Computed values

## Li3AlF6 (lithium aluminum fluoride) (C2/m, #12)
r²SCAN results
cell volume V: 190.0 Å³
number of atoms in the cell: 20

## Ba2YS3 (P-3m1)
r2SCAN+rVV10 results
conventional cell volume (Z = 1): 166.0 Å³
volume per atom: 27.67 Å³

## Lu3PdPt2Sn3 (P-62m)
r²SCAN results
unit-cell volume (Z = 1): 186.8 Å³

## Zr2Ti3Si4 (zirconium titanium silicide) (P4_12_12, #92)
r²SCAN results
conventional cell volume (36 atoms): 583.9 Å³

## Mg3Sc4Al intermetallic (P4/mmm, #123)
mBEEF results
unit cell volume (Z = 1): 177.1 Å³

## Heusler GdCu2In
PET-OMat-S (machine-learned potential) results
volume of the unit cell (Z = 4): 296.6 Å³
volume per atom: 18.53 Å³

## C-type Lu2O3
r²SCAN results
unit cell volume (Z = 16): 1111 Å³
volume per atom: 13.89 Å³

## LiLa2ZnTl2 intermetallic (P-6m2, #187)
MACE-MPA-0 (machine-learned potential) results
volume of the conventional unit cell (6 atoms): 156.6 Å³

## Cr3Ga intermetallic (Fm-3m, #225)
GGA-PBEsol results
volume of the unit cell: 197.0 Å³
number of formula units Z: 4
volume per atom: 12.31 Å³

## CN (Pnnm, #58)
r²SCAN results
cell volume V (Z = 4): 49.20 Å³
volume per atom: 6.150 Å³

## Ag2NiAl3 intermetallic (P4/mmm, #123)
HSE results
unit cell volume: 88.92 Å³
number of atoms in the cell: 6
volume per atom: 14.82 Å³

## Cs2NaYCl6 (cesium sodium yttrium chloride) (Fm-3m, #225)
r2SCAN+rVV10 results
unit-cell volume: 1201 Å³
number of atoms in the cell: 40
volume per atom: 30.02 Å³

## MnFeCo4Ga2 intermetallic (R-3m, #166)
r²SCAN results
cell volume V (hexagonal axes, Z = 3): 274.6 Å³

## Ga2AlP2As (P3m1, #156)
r2SCAN+D4 results
volume of the unit cell (6 atoms): 125.6 Å³

## BeSi2CN2 (Cmc2_1, #36)
HSE results
unit cell volume (24 atoms): 214.8 Å³

## TlHg2CdF8 (Pmmm)
r²SCAN results
cell volume V: 170.9 Å³
number of formula units Z: 1

## Sm2Ni2In (Cmmm)
MACE-MPA-0 (machine-learned potential) results
unit-cell volume: 216.6 Å³
number of formula units Z: 2
volume per atom: 21.66 Å³

## Hf2Hg intermetallic (I4/mmm, #139)
r2SCAN+rVV10 results
conventional cell volume (6 atoms): 127.1 Å³

## MoNiP (P-62m)
GGA-PBE results
volume of the unit cell (Z = 3): 111.3 Å³
volume per atom: 12.37 Å³

## Rb2CdZnSb2 (rubidium cadmium zinc antimonide) (P-6m2, #187)
HSE results
unit cell volume: 217.7 Å³
number of atoms in the cell: 6
volume per atom: 36.28 Å³

## Na2IrF6 (sodium iridium fluoride) (P-31m, #162)
GGA-PBEsol results
conventional cell volume: 121.7 Å³
number of atoms in the cell: 9

## BeHg3STe3 (Pmm2, #25)
PET-OMAD-S (machine-learned potential) results
unit cell volume: 226.0 Å³
number of atoms in the cell: 8
volume per atom: 28.25 Å³

## In4GaScN6 (indium gallium scandium nitride) (P3, #143)
AM05 results
unit cell volume: 177.4 Å³
number of atoms in the cell: 12

## La2CoZnN (lanthanum cobalt zinc nitride) (P4/mmm, #123)
r²SCAN results
volume of the conventional unit cell: 102.0 Å³
number of formula units Z: 1

## H2P2ZrO6 (P-3m1, #164)
HSE06+D3 results
unit-cell volume (Z = 1): 141.6 Å³

## BiSbO4 (Cmc2_1, #36)
GGA-PBEsol results
cell volume V: 319.9 Å³
number of formula units Z: 4

## BaCaSnAs2 (barium calcium tin arsenide) (Cmc2_1, #36)
GGA-PBEsol results
cell volume (20 atoms): 588.7 Å³

## Cs4Au2AsP (Amm2, #38)
r²SCAN results
volume of the conventional unit cell: 579.1 Å³
number of atoms in the cell: 16

## rock salt ScN (Fm-3m, #225)
LDA results
unit cell volume (Z = 4): 86.85 Å³
volume per atom: 10.86 Å³

## NbPtZn intermetallic (P-6m2, #187)
GGA-PBEsol results
unit-cell volume (Z = 1): 45.27 Å³
volume per atom: 15.09 Å³

## CuCoCrF6 (copper cobalt chromium fluoride) (P4_2nm, #102)
PBE+U results
unit cell volume (Z = 2): 223.0 Å³

## Co20Ga3B6 (Fm-3m)
r²SCAN results
unit cell volume: 1131 Å³
number of atoms in the cell: 116